First-principles data

At the HSE06 level, monoclinic TcOCl₂ [C2/m] shows a calculated band gap of 0.47 eV. According to PBEsol, MgCdZnSe2S [P1] (P1 order with 50% unlike pairs) has a formation energy of -0.84 eV atom⁻¹. According to r²SCAN, orthorhombic CoRhPd [Cmcm] has a relative change in magnetic moment per unit volumetric strain, (dM/M)/(dV/V) of 0.49 and a bulk modulus (K) of 205 GPa. At the r2SCAN and r2SCAN+rVV10 level, BaIn2Se2S2 [Cccm] shows an optical permittivity ε_opt of 5.31, a lattice contribution to the permittivity ε_latt of 3.87, a refractive index n of 2.30, a linear birefringence of 0.327, a sub-bandgap reflectance of 0.156 and an electronic polarisability of 29.1 Å³ per formula unit.